[DFT-r2SCAN] Y3Rh4Si4 [Immm]: cell volume = 394.5 Å³, number of formula units Z = 2
[DFT-HSE06] TiAg₂In [P2/m]: cell volume = 74.24 Å³, number of atoms in the cell = 4, volume per atom = 18.56 Å³
[SevenNet-0+D3(BJ) (machine-learned potential)] BiScO₃ [Pmm2]: cell volume (Z = 1) = 72.65 Å³
[DFT-r2SCAN] chalcopyrite-type CuPN₂: cell volume (16 atoms) = 153.1 Å³, volume per atom = 9.570 Å³
[PW91] rock-salt TiN: cell volume = 77.21 Å³, number of atoms in the cell = 8, volume per atom = 9.651 Å³
[DFT-PBEsol] Ti₂Ta₅Hf [I4/mmm]: cell volume = 283.0 Å³, number of atoms in the cell = 16
[r²SCAN+rVV10] Sr₃As [R-3m]: cell volume (hexagonal axes) = 572.5 Å³, number of formula units Z = 3
[PET-OMat-S (machine-learned potential)] LuFeSi [P-62m]: cell volume = 150.1 Å³, number of atoms in the cell = 9